At the r2SCAN level, Sc6CN2S3 (space group C2/m) shows an energy width ΔE of the hyperbolic window of 0.27 eV and an average interband ε₂ between 800 and 2500 nm of 0.67.
According to r2SCAN, La2Cu7Ga3 (space group P2/m) has an energy width ΔE of the hyperbolic window of 0.00 eV and an average interband ε₂ between 800 and 2500 nm of 42.
At the r2SCAN level, YMg$_5$ (space group P6/mmm) shows an energy width ΔE of the hyperbolic window of 0.00 eV and an average interband ε₂ between 800 and 2500 nm of 38.
At the r2SCAN level, BaAu$_2$Sn$_2$ (space group P4/nmm) shows an energy width ΔE of the hyperbolic window of 0.00 eV and an average interband ε₂ between 800 and 2500 nm of 25.
At the r2SCAN level, Mg$_2$PtIn$_8$ (space group P4/mmm) shows an energy width ΔE of the hyperbolic window of 0.00 eV and an average interband ε₂ between 800 and 2500 nm of 79.
According to r2SCAN, Y$_5$Au$_2$Sb (space group I4/mcm) has an energy width ΔE of the hyperbolic window of 0.00 eV and an average interband ε₂ between 800 and 2500 nm of 34.
According to r2SCAN+U, FeRu$_3$O$_6$ (space group Cmmm) has an energy width ΔE of the hyperbolic window of 0.12 eV and an average interband ε₂ between 800 and 2500 nm of 17.
According to r2SCAN, HfCuAl (space group P-6m2) has an energy width ΔE of the hyperbolic window of 0.00 eV and an average interband ε₂ between 800 and 2500 nm of 24.
At the r2SCAN level, BaAgAu$_4$Sn$_2$ (space group R-3m) shows an energy width ΔE of the hyperbolic window of 0.11 eV and an average interband ε₂ between 800 and 2500 nm of 43.
According to r2SCAN, Ca$_5$Ga$_4$ (space group C2/m) has an energy width ΔE of the hyperbolic window of 0.00 eV and an average interband ε₂ between 800 and 2500 nm of 26.
At the r2SCAN level, Ca$_9$In$_4$H (space group I4/m) shows an energy width ΔE of the hyperbolic window of 0.00 eV and an average interband ε₂ between 800 and 2500 nm of 27.
According to r2SCAN, CuAu$_5$Zn$_8$ (space group I-4) has an energy width ΔE of the hyperbolic window of 0.00 eV and an average interband ε₂ between 800 and 2500 nm of 73.